Compound, Space group, Method, Result
trigonal Ca₃Cd₂Ga, "P-3m1, trigonal", r2SCAN meta-GGA, unscreened plasma energy of the conduction electrons 5.41 eV; position of the lowest plasmon resonance 10.44 eV; plasmonic FOM (−Re ε/Im ε) at 633 nm 0.63; solar absorptance at zero transmittance 31 %; fraction of daylight transmitted by a 10-nm-thick film 39 %; width of the hyperbolic region 0.00 eV
tetragonal TiPt₉Ga₂, "P4/mmm, tetragonal", r2SCAN meta-GGA, unscreened plasma energy of the conduction electrons 3.62 eV; minimum unscreened plasma energy over polarizations 3.56 eV; position of the lowest plasmon resonance 21.70 eV; solar absorptance at zero transmittance 40 %; fraction of daylight transmitted by a 10-nm-thick film 10 %; width of the hyperbolic region 0.00 eV
tetragonal SrScZrPt₂, "I-4m2, tetragonal", r2SCAN meta-GGA, unscreened plasma energy of the conduction electrons 2.79 eV; position of the lowest plasmon resonance 11.36 eV; solar absorptance at zero transmittance 51 %; fraction of daylight transmitted by a 10-nm-thick film 31 %; width of the hyperbolic region 0.00 eV; average imaginary part of the interband relative permittivity (800–2500 nm) 27
CaPd2Zn4, P42/mnm, r2SCAN meta-GGA, unscreened plasma energy of the conduction electrons 6.36 eV; minimum unscreened plasma energy over polarizations 5.74 eV; position of the lowest plasmon resonance 11.60 eV; plasmonic FOM (−Re ε/Im ε) at 633 nm 0.45; solar absorptance at zero transmittance 33 %; fraction of daylight transmitted by a 10-nm-thick film 32 %
HfNb2Pd, P4mm, r2SCAN meta-GGA, unscreened plasma energy of the conduction electrons 4.57 eV; minimum unscreened plasma energy over polarizations 3.83 eV; position of the lowest plasmon resonance 12.74 eV; plasmonic FOM (−Re ε/Im ε) at 633 nm 0.26; solar absorptance at zero transmittance 35 %; fraction of daylight transmitted by a 10-nm-thick film 18 %
LaTaRu2, P4/mmm, r2SCAN meta-GGA, unscreened plasma energy of the conduction electrons 5.11 eV; minimum unscreened plasma energy over polarizations 4.81 eV; position of the lowest plasmon resonance 12.19 eV; plasmonic FOM (−Re ε/Im ε) at 633 nm 0.03; solar absorptance at zero transmittance 40 %; fraction of daylight transmitted by a 10-nm-thick film 22 %
trigonal LaScPd₂Ge₂, "P-3m1, trigonal", r2SCAN meta-GGA, unscreened plasma energy of the conduction electrons 4.08 eV; minimum unscreened plasma energy over polarizations 3.87 eV; position of the lowest plasmon resonance 13.71 eV; solar absorptance at zero transmittance 52 %; fraction of daylight transmitted by a 10-nm-thick film 35 %; width of the hyperbolic region 0.00 eV
hexagonal CaMg₂Cu₃, "P6₃/mmc, hexagonal", r2SCAN meta-GGA, unscreened plasma energy of the conduction electrons 5.43 eV; minimum unscreened plasma energy over polarizations 5.20 eV; position of the lowest plasmon resonance 11.54 eV; plasmonic FOM (−Re ε/Im ε) at 633 nm 1.8; solar absorptance at zero transmittance 22 %; fraction of daylight transmitted by a 10-nm-thick film 41 %
monoclinic BaCuZnP₂, "C2/m, monoclinic", r2SCAN meta-GGA, unscreened plasma energy of the conduction electrons 2.57 eV; minimum unscreened plasma energy over polarizations 0.94 eV; position of the lowest plasmon resonance 12.83 eV; solar absorptance at zero transmittance 66 %; fraction of daylight transmitted by a 10-nm-thick film 52 %; width of the hyperbolic region 0.42 eV
ThRh, Cmcm, r2SCAN meta-GGA, unscreened plasma energy of the conduction electrons 5.47 eV; minimum unscreened plasma energy over polarizations 4.49 eV; position of the lowest plasmon resonance 12.49 eV; solar absorptance at zero transmittance 43 %; fraction of daylight transmitted by a 10-nm-thick film 20 %; width of the hyperbolic region 0.00 eV
NbWB2, Amm2, r2SCAN meta-GGA, unscreened plasma energy of the conduction electrons 6.25 eV; minimum unscreened plasma energy over polarizations 5.53 eV; plasmonic FOM (−Re ε/Im ε) at 633 nm 0.06; solar absorptance at zero transmittance 39 %; fraction of daylight transmitted by a 10-nm-thick film 25 %; width of the hyperbolic region 0.00 eV
BaSi6, Cmcm, r2SCAN meta-GGA, unscreened plasma energy of the conduction electrons 4.37 eV; minimum unscreened plasma energy over polarizations 2.32 eV; position of the lowest plasmon resonance 13.99 eV; solar absorptance at zero transmittance 50 %; fraction of daylight transmitted by a 10-nm-thick film 27 %; width of the hyperbolic region 0.51 eV
V4Mo2Ru3, P-3m1, r2SCAN meta-GGA, unscreened plasma energy of the conduction electrons 4.85 eV; minimum unscreened plasma energy over polarizations 4.44 eV; position of the lowest plasmon resonance 10.76 eV; plasmonic FOM (−Re ε/Im ε) at 633 nm 0.12; solar absorptance at zero transmittance 32 %; fraction of daylight transmitted by a 10-nm-thick film 11 %
tetragonal Zr₄NbAl₃, "P4/mmm, tetragonal", r2SCAN meta-GGA, unscreened plasma energy of the conduction electrons 2.41 eV; minimum unscreened plasma energy over polarizations 1.67 eV; position of the lowest plasmon resonance 16.48 eV; solar absorptance at zero transmittance 40 %; fraction of daylight transmitted by a 10-nm-thick film 15 %; width of the hyperbolic region 0.00 eV
tetragonal Y₈Ge₅P, "I-4, tetragonal", r2SCAN meta-GGA, unscreened plasma energy of the conduction electrons 1.53 eV; minimum unscreened plasma energy over polarizations 1.46 eV; position of the lowest plasmon resonance 15.04 eV; solar absorptance at zero transmittance 54 %; fraction of daylight transmitted by a 10-nm-thick film 32 %; width of the hyperbolic region 0.00 eV
orthorhombic SrIrAl₄, "Cmcm, orthorhombic", r2SCAN meta-GGA, unscreened plasma energy of the conduction electrons 4.52 eV; minimum unscreened plasma energy over polarizations 3.42 eV; position of the lowest plasmon resonance 14.88 eV; plasmonic FOM (−Re ε/Im ε) at 633 nm 0.57; solar absorptance at zero transmittance 34 %; fraction of daylight transmitted by a 10-nm-thick film 31 %
hexagonal Zr₃Pd₂ZnAl₃, "P-62m, hexagonal", r2SCAN meta-GGA, unscreened plasma energy of the conduction electrons 3.12 eV; minimum unscreened plasma energy over polarizations 2.76 eV; position of the lowest plasmon resonance 14.72 eV; plasmonic FOM (−Re ε/Im ε) at 633 nm 0.11; solar absorptance at zero transmittance 41 %; fraction of daylight transmitted by a 10-nm-thick film 22 %
La2AuGa3, Pmm2, r2SCAN meta-GGA, unscreened plasma energy of the conduction electrons 3.07 eV; minimum unscreened plasma energy over polarizations 2.84 eV; position of the lowest plasmon resonance 12.96 eV; solar absorptance at zero transmittance 47 %; fraction of daylight transmitted by a 10-nm-thick film 34 %; width of the hyperbolic region 0.00 eV
cubic HoMn₂, "Fd-3m, cubic", r2SCAN meta-GGA, unscreened plasma energy of the conduction electrons 1.36 eV; position of the lowest plasmon resonance 14.10 eV; plasmonic FOM (−Re ε/Im ε) at 633 nm 0.16; solar absorptance at zero transmittance 45 %; fraction of daylight transmitted by a 10-nm-thick film 31 %; average imaginary part of the interband relative permittivity (800–2500 nm) 35
tetragonal Ti₄Sn₂N, "I4/mmm, tetragonal", r2SCAN meta-GGA, unscreened plasma energy of the conduction electrons 2.75 eV; minimum unscreened plasma energy over polarizations 2.62 eV; position of the lowest plasmon resonance 16.04 eV; solar absorptance at zero transmittance 48 %; fraction of daylight transmitted by a 10-nm-thick film 27 %; width of the hyperbolic region 0.00 eV
cubic perovskite BaFeO₃, -, r²SCAN+U, unscreened plasma energy of the conduction electrons 3.13 eV; position of the lowest plasmon resonance 3.89 eV; width of the transparent region above the plasmon frequency 0.00 eV; solar absorptance at zero transmittance 64 %; fraction of daylight transmitted by a 10-nm-thick film 59 %; average imaginary part of the interband relative permittivity (800–2500 nm) 7.1
hexagonal Sc₆CoIn₂, "P-62m, hexagonal", r2SCAN meta-GGA, unscreened plasma energy of the conduction electrons 2.63 eV; minimum unscreened plasma energy over polarizations 1.60 eV; position of the lowest plasmon resonance 13.14 eV; plasmonic FOM (−Re ε/Im ε) at 633 nm 0.01; solar absorptance at zero transmittance 49 %; fraction of daylight transmitted by a 10-nm-thick film 34 %
Ti4PdAu, P4/mmm, r2SCAN meta-GGA, unscreened plasma energy of the conduction electrons 3.72 eV; minimum unscreened plasma energy over polarizations 2.88 eV; position of the lowest plasmon resonance 12.58 eV; plasmonic FOM (−Re ε/Im ε) at 633 nm 0.13; solar absorptance at zero transmittance 40 %; fraction of daylight transmitted by a 10-nm-thick film 18 %
triclinic KH₂C₁₀O₈S₄, "P-1, triclinic", r2SCAN meta-GGA, unscreened plasma energy of the conduction electrons 1.01 eV; minimum unscreened plasma energy over polarizations 0.02 eV; position of the lowest plasmon resonance 0.86 eV; interband threshold energy Eib 3.53 eV; width of the transparent region above the plasmon frequency 2.67 eV; solar absorptance at zero transmittance 86 %
cubic Ag₃HfTe₄, "P-43m, cubic", r²SCAN+rVV10, unscreened plasma energy of the conduction electrons 2.21 eV; position of the lowest plasmon resonance 13.08 eV; solar absorptance at zero transmittance 75 %; fraction of daylight transmitted by a 10-nm-thick film 84 %; average imaginary part of the interband relative permittivity (800–2500 nm) 3.9
rhombohedral ZrNb₂V₉, "R-3m, rhombohedral", r2SCAN meta-GGA, unscreened plasma energy of the conduction electrons 2.20 eV; minimum unscreened plasma energy over polarizations 1.76 eV; position of the lowest plasmon resonance 9.80 eV; solar absorptance at zero transmittance 37 %; fraction of daylight transmitted by a 10-nm-thick film 14 %; width of the hyperbolic region 0.00 eV
Hf3CoPd2Al3, P-62m, r2SCAN meta-GGA, unscreened plasma energy of the conduction electrons 3.00 eV; minimum unscreened plasma energy over polarizations 1.44 eV; position of the lowest plasmon resonance 16.63 eV; solar absorptance at zero transmittance 45 %; fraction of daylight transmitted by a 10-nm-thick film 17 %; width of the hyperbolic region 0.21 eV
cubic MnCoRuSb, "F-43m, cubic", r2SCAN meta-GGA, unscreened plasma energy of the conduction electrons 4.26 eV; position of the lowest plasmon resonance 20.87 eV; solar absorptance at zero transmittance 52 %; fraction of daylight transmitted by a 10-nm-thick film 22 %; average imaginary part of the interband relative permittivity (800–2500 nm) 10
La2RhIr, P21/m, r2SCAN meta-GGA, unscreened plasma energy of the conduction electrons 2.71 eV; minimum unscreened plasma energy over polarizations 2.31 eV; position of the lowest plasmon resonance 10.73 eV; solar absorptance at zero transmittance 41 %; fraction of daylight transmitted by a 10-nm-thick film 16 %; width of the hyperbolic region 0.00 eV
ScRh4ZnIn2, P4/mmm, r2SCAN meta-GGA, unscreened plasma energy of the conduction electrons 3.66 eV; minimum unscreened plasma energy over polarizations 3.56 eV; position of the lowest plasmon resonance 13.03 eV; solar absorptance at zero transmittance 47 %; fraction of daylight transmitted by a 10-nm-thick film 23 %; width of the hyperbolic region 0.00 eV
MoAs2, C2/m, r2SCAN meta-GGA, unscreened plasma energy of the conduction electrons 2.79 eV; minimum unscreened plasma energy over polarizations 1.93 eV; position of the lowest plasmon resonance 22.15 eV; solar absorptance at zero transmittance 52 %; fraction of daylight transmitted by a 10-nm-thick film 24 %; width of the hyperbolic region 0.00 eV
tetragonal V₄W₄Mo₃, "I4/mmm, tetragonal", r2SCAN meta-GGA, unscreened plasma energy of the conduction electrons 6.54 eV; minimum unscreened plasma energy over polarizations 5.81 eV; position of the lowest plasmon resonance 15.45 eV; plasmonic FOM (−Re ε/Im ε) at 633 nm 0.08; solar absorptance at zero transmittance 35 %; fraction of daylight transmitted by a 10-nm-thick film 18 %